formula  symmetry  system  functional  remark  result
tetragonal Y5InSe4  I4/m, tetragonal  -  r2SCAN+rVV10  -  elastic constant (C11) 164 GPa; elastic constant (C12) 38.1 GPa; elastic constant (C13) 20.2 GPa; elastic constant (C33) 189 GPa; elastic constant (C44) 28.5 GPa; elastic constant (C66) 46.6 GPa
rhombohedral NaZnCl3  R-3, rhombohedral  -  DFT (LDA)  without LO-TO splitting  highest zone-center phonon frequency 280 cm-1
Rb3NpGe2O8  C2/m  -  r2SCAN shifted to the HSE06 gap  -  onset of direct absorption at 1 per μm 3.29 eV; computed onset above band gap 0.06 eV; onset of direct absorption at 10 per μm 5.23 eV; direct absorption at 589 nm 0.00 per μm; efficiency of an ideal solar cell 0.5 μm thick by direct absorption 2.1 %
amorphous GeO2  -  Rh substitutional on Ge  DFT-HSE06  this method failed its lab check; a learned potential made the glass; often metastable  standard deviation over sites of the transition level above valence band (-1/-2) 0.44 eV
Zr2TlC MAX phase  -  -  DFT-r2SCAN  -  reflectance (450 nm) 47 %; reflectance (550 nm) 52 %; reflectance (633 nm) 52 %; reflectance (650 nm) 52 %
monoclinic C13H9Cu2IN4  P2_1/m, monoclinic  -  r2SCAN+rVV10 shifted to the HSE06 gap  -  computed onset above band gap 0.19 eV; onset of direct absorption at 10 per μm 2.84 eV; direct absorption at 589 nm 0.00 per μm; efficiency of an ideal solar cell 0.5 μm thick by direct absorption 10.2 %
rhombohedral Si3BN5  R-3, rhombohedral  -  DFT-r2SCAN  -  density 3.05 g/cm³; energy above competing phases 53 meV/atom; cohesive energy 6.15 eV/atom
triclinic Sc4Ge3O12  P-1, triclinic  -  DD-RSH-CAM with spin-orbit coupling  -  computed excess of the least direct gap over the band gap by DD-RSH-CAM 0.04 eV